Simulation summary

We ran r2SCAN+rVV10 shifted to the HSE06 gap on GdBiI6 (C2) and found that its onset of direct absorption at 1 per μm is 3.71 eV, its computed onset above band gap is 0.25 eV, its onset of direct absorption at 10 per μm is 4.24 eV, its direct absorption at 589 nm is 0.00 per μm and its efficiency of an ideal solar cell 0.5 μm thick by direct absorption is 0.5 %. When C<sub>15</sub>H<sub>18</sub>ClNO<sub>2</sub> (No. 2) is calculated with r2SCAN+rVV10 shifted to the HSE06 gap, the onset of direct absorption at 1 per μm is 4.44 eV, the computed onset above band gap is 0.01 eV, the onset of direct absorption at 10 per μm is 4.72 eV, the direct absorption at 589 nm is 0.00 per μm and the efficiency of an ideal solar cell 0.5 μm thick by direct absorption is 0.0 %. When Rb<sub>3</sub>(O<sub>2</sub>)F<sub>2</sub> (No. 71) is calculated with r2SCAN shifted to the HSE06 gap, the onset of direct absorption at 1 per μm is 5.63 eV, the computed onset above band gap is 2.87 eV, the direct absorption at 589 nm is 0.00 per μm and the efficiency of an ideal solar cell 0.5 μm thick by direct absorption is 0.4 %. When C<sub>13</sub>H<sub>8</sub>Cu<sub>2</sub>N<sub>3</sub>O<sub>4</sub> (No. 9) is calculated with r2SCAN+rVV10 shifted to the HSE06 gap, the onset of direct absorption at 1 per μm is 3.20 eV, the computed onset above band gap is 0.07 eV, the onset of direct absorption at 10 per μm is 5.53 eV, the direct absorption at 589 nm is 0.00 per μm and the efficiency of an ideal solar cell 0.5 μm thick by direct absorption is 1.0 %. We ran r2SCAN shifted to the HSE06 gap on N-phase sodium metaniobate and found that its onset of direct absorption at 1 per μm is 4.57 eV, its computed onset above band gap is 0.27 eV, its onset of direct absorption at 10 per μm is 5.06 eV, its direct absorption at 589 nm is 0.00 per μm and its efficiency of an ideal solar cell 0.5 μm thick by direct absorption is 0.0 %. We ran r2SCAN shifted to the HSE06 gap on ordered BeGe<sub>0.5</sub>Si<sub>0.5</sub>N<sub>2</sub> (No. 82) and found that its onset of direct absorption at 1 per μm is 5.89 eV, its computed onset above band gap is 1.17 eV, its onset of direct absorption at 10 per μm is 6.37 eV, its direct absorption at 589 nm is 0.00 per μm and its efficiency of an ideal solar cell 0.5 μm thick by direct absorption is 0.0 %. We ran r2SCAN shifted to the HSE06 gap on K2ThMo3O12 (C2/c) and found that its onset of direct absorption at 1 per μm is 5.06 eV, its computed onset above band gap is 0.02 eV, its onset of direct absorption at 10 per μm is 5.40 eV, its direct absorption at 589 nm is 0.00 per μm and its efficiency of an ideal solar cell 0.5 μm thick by direct absorption is 0.0 %. When K<sub>2</sub>TlTiCl<sub>6</sub> (No. 2) is calculated with r2SCAN+U+rVV10 shifted to the HSE06 gap, the onset of direct absorption at 1 per μm is 3.86 eV, the computed onset above band gap is 1.17 eV, the onset of direct absorption at 10 per μm is 4.66 eV, the direct absorption at 589 nm is 0.00 per μm and the efficiency of an ideal solar cell 0.5 μm thick by direct absorption is 1.3 %. When KSrAsO<sub>4</sub>·8H<sub>2</sub>O (No. 109) is calculated with r2SCAN shifted to the HSE06 gap, the onset of direct absorption at 1 per μm is 7.06 eV, the computed onset above band gap is 0.71 eV, the onset of direct absorption at 10 per μm is 7.42 eV, the direct absorption at 589 nm is 0.00 per μm and the efficiency of an ideal solar cell 0.5 μm thick by direct absorption is 0.0 %. We ran r2SCAN shifted to the HSE06 gap + SOC on BaNpO<sub>4</sub>(OH)·H<sub>2</sub>O (No. 2) and found that its onset of direct absorption at 1 per μm is 3.80 eV, its computed onset above band gap is 0.55 eV, its onset of direct absorption at 10 per μm is 4.73 eV, its direct absorption at 589 nm is 0.00 per μm and its efficiency of an ideal solar cell 0.5 μm thick by direct absorption is 1.2 %. When RbNa(BF4)2 (R-3m) is calculated with r2SCAN shifted to the HSE06 gap, the onset of direct absorption at 1 per μm is 11.07 eV, the computed onset above band gap is 0.53 eV, the onset of direct absorption at 10 per μm is 11.60 eV, the direct absorption at 589 nm is 0.00 per μm and the efficiency of an ideal solar cell 0.5 μm thick by direct absorption is 0.0 %. We ran r2SCAN+U+rVV10 shifted to the HSE06 gap on ordered Cs<sub>1.5</sub>K<sub>0.5</sub>CoCl<sub>4</sub> (No. 164) and found that its onset of direct absorption at 1 per μm is 4.69 eV, its computed onset above band gap is 0.05 eV, its onset of direct absorption at 10 per μm is 5.00 eV, its direct absorption at 589 nm is 0.00 per μm and its efficiency of an ideal solar cell 0.5 μm thick by direct absorption is 0.0 %. When CaCr2F10 (C2) is calculated with r2SCAN+U shifted to the HSE06 gap, the onset of direct absorption at 1 per μm is 3.51 eV, the computed onset above band gap is 0.04 eV, the onset of direct absorption at 10 per μm is 5.30 eV, the direct absorption at 589 nm is 0.00 per μm and the efficiency of an ideal solar cell 0.5 μm thick by direct absorption is 0.5 %. We ran r2SCAN shifted to the HSE06 gap on Na<sub>2</sub>CuScF<sub>7</sub> (No. 62) and found that its onset of direct absorption at 1 per μm is 4.73 eV, its computed onset above band gap is 0.02 eV, its onset of direct absorption at 10 per μm is 4.80 eV, its direct absorption at 589 nm is 0.00 per μm and its efficiency of an ideal solar cell 0.5 μm thick by direct absorption is 0.0 %. We ran r2SCAN shifted to the HSE06 gap on Na2ZnV2O7 (P-421m) and found that its onset of direct absorption at 1 per μm is 4.92 eV, its computed onset above band gap is 0.02 eV, its onset of direct absorption at 10 per μm is 5.25 eV, its direct absorption at 589 nm is 0.00 per μm and its efficiency of an ideal solar cell 0.5 μm thick by direct absorption is 0.0 %. We ran r2SCAN+U shifted to the HSE06 gap on NaCr<sub>2</sub>MoF<sub>8</sub> (No. 12) and found that its onset of direct absorption at 1 per μm is 3.51 eV, its computed onset above band gap is 0.09 eV, its onset of direct absorption at 10 per μm is 5.68 eV, its direct absorption at 589 nm is 0.00 per μm and its efficiency of an ideal solar cell 0.5 μm thick by direct absorption is 1.2 %. We ran r2SCAN+rVV10 shifted to the HSE06 gap on Cs<sub>4</sub>HTeI (No. 107) and found that its onset of direct absorption at 1 per μm is 2.95 eV, its computed onset above band gap is 0.05 eV, its onset of direct absorption at 10 per μm is 3.69 eV, its direct absorption at 589 nm is 0.00 per μm and its efficiency of an ideal solar cell 0.5 μm thick by direct absorption is 4.9 %. When Ba3PuZr2O9 (P-3m1) is calculated with r2SCAN shifted to the HSE06 gap, the onset of direct absorption at 1 per μm is 4.90 eV, the computed onset above band gap is 1.15 eV, the onset of direct absorption at 10 per μm is 5.35 eV, the direct absorption at 589 nm is 0.00 per μm and the efficiency of an ideal solar cell 0.5 μm thick by direct absorption is 0.1 %. When Rb<sub>2</sub>NbSCl<sub>5</sub> (No. 107) is calculated with r2SCAN+rVV10 shifted to the HSE06 gap, the onset of direct absorption at 1 per μm is 3.44 eV, the computed onset above band gap is 0.55 eV, the onset of direct absorption at 10 per μm is 3.67 eV, the direct absorption at 589 nm is 0.00 per μm and the efficiency of an ideal solar cell 0.5 μm thick by direct absorption is 1.9 %. When sodium tetrathiotantalate (No. 43) is calculated with r2SCAN shifted to the HSE06 gap, the onset of direct absorption at 1 per μm is 3.72 eV, the computed onset above band gap is 0.10 eV, the onset of direct absorption at 10 per μm is 3.89 eV, the direct absorption at 589 nm is 0.00 per μm and the efficiency of an ideal solar cell 0.5 μm thick by direct absorption is 0.5 %. We ran r2SCAN+rVV10 shifted to the HSE06 gap on C<sub>8</sub>H<sub>14</sub>O<sub>4</sub> (No. 14) and found that its onset of direct absorption at 1 per μm is 7.34 eV, its computed onset above band gap is 0.36 eV, its onset of direct absorption at 10 per μm is 8.09 eV, its direct absorption at 589 nm is 0.00 per μm and its efficiency of an ideal solar cell 0.5 μm thick by direct absorption is 0.0 %. We ran r2SCAN+rVV10 shifted to the HSE06 gap on C<sub>11</sub>H<sub>11</sub>FN<sub>2</sub>O (No. 4) and found that its onset of direct absorption at 1 per μm is 5.04 eV, its computed onset above band gap is 0.07 eV, its onset of direct absorption at 10 per μm is 5.28 eV, its direct absorption at 589 nm is 0.00 per μm and its efficiency of an ideal solar cell 0.5 μm thick by direct absorption is 0.0 %. When Ac(OH)<sub>2</sub>Cl (No. 62) is calculated with r2SCAN shifted to the HSE06 gap, the onset of direct absorption at 1 per μm is 6.49 eV, the computed onset above band gap is 0.07 eV, the onset of direct absorption at 10 per μm is 7.56 eV, the direct absorption at 589 nm is 0.00 per μm and the efficiency of an ideal solar cell 0.5 μm thick by direct absorption is 0.0 %. We ran r2SCAN+rVV10 shifted to the HSE06 gap on Th(C<sub>2</sub>O<sub>4</sub>)<sub>2</sub>·2H<sub>2</sub>O (No. 15) and found that its onset of direct absorption at 1 per μm is 5.31 eV, its computed onset above band gap is 0.13 eV, its onset of direct absorption at 10 per μm is 6.09 eV, its direct absorption at 589 nm is 0.00 per μm and its efficiency of an ideal solar cell 0.5 μm thick by direct absorption is 0.0 %. When sodium hexachlorozirconate(IV) (No. 148) is calculated with r2SCAN+rVV10 shifted to the HSE06 gap, the onset of direct absorption at 1 per μm is 4.98 eV, the computed onset above band gap is 0.07 eV, the onset of direct absorption at 10 per μm is 5.14 eV, the direct absorption at 589 nm is 0.00 per μm and the efficiency of an ideal solar cell 0.5 μm thick by direct absorption is 0.0 %. When Sr<sub>2</sub>(OH)<sub>2</sub>BrCl (No. 156) is calculated with r2SCAN shifted to the HSE06 gap, the onset of direct absorption at 1 per μm is 5.86 eV, the computed onset above band gap is 0.05 eV, the onset of direct absorption at 10 per μm is 6.90 eV, the direct absorption at 589 nm is 0.00 per μm and the efficiency of an ideal solar cell 0.5 μm thick by direct absorption is 0.0 %. We ran r2SCAN shifted to the HSE06 gap on Sr<sub>6</sub>Mg<sub>7</sub>H<sub>26</sub> (No. 12) and found that its onset of direct absorption at 1 per μm is 4.35 eV, its computed onset above band gap is 0.41 eV, its onset of direct absorption at 10 per μm is 4.95 eV, its direct absorption at 589 nm is 0.00 per μm and its efficiency of an ideal solar cell 0.5 μm thick by direct absorption is 0.0 %. We ran r2SCAN+rVV10 shifted to the HSE06 gap on SrHgAl<sub>2</sub>Br<sub>8</sub> (No. 148) and found that its onset of direct absorption at 1 per μm is 4.08 eV, its computed onset above band gap is 0.35 eV, its onset of direct absorption at 10 per μm is 5.25 eV, its direct absorption at 589 nm is 0.00 per μm and its efficiency of an ideal solar cell 0.5 μm thick by direct absorption is 0.0 %. When ABW-type LiZnPO<sub>4</sub>·H<sub>2</sub>O is calculated with r2SCAN shifted to the HSE06 gap, the onset of direct absorption at 1 per μm is 7.08 eV, the computed onset above band gap is 0.86 eV, the onset of direct absorption at 10 per μm is 7.64 eV, the direct absorption at 589 nm is 0.00 per μm and the efficiency of an ideal solar cell 0.5 μm thick by direct absorption is 0.0 %. When BaP<sub>2</sub>S<sub>6</sub> (No. 15) is calculated with r2SCAN+rVV10 shifted to the HSE06 gap, the onset of direct absorption at 1 per μm is 3.36 eV, the computed onset above band gap is 0.28 eV, the onset of direct absorption at 10 per μm is 3.88 eV, the direct absorption at 589 nm is 0.00 per μm and the efficiency of an ideal solar cell 0.5 μm thick by direct absorption is 1.8 %. We ran r2SCAN shifted to the HSE06 gap on Na<sub>4</sub>Be(NH<sub>2</sub>)<sub>6</sub> (No. 43) and found that its onset of direct absorption at 1 per μm is 3.77 eV, its computed onset above band gap is 0.10 eV, its onset of direct absorption at 10 per μm is 5.41 eV, its direct absorption at 589 nm is 0.00 per μm and its efficiency of an ideal solar cell 0.5 μm thick by direct absorption is 0.4 %. We ran r2SCAN shifted to the HSE06 gap on Na2TlGaF6 (R3) and found that its onset of direct absorption at 1 per μm is 6.04 eV, its computed onset above band gap is 0.25 eV, its onset of direct absorption at 10 per μm is 6.36 eV, its direct absorption at 589 nm is 0.00 per μm and its efficiency of an ideal solar cell 0.5 μm thick by direct absorption is 0.0 %.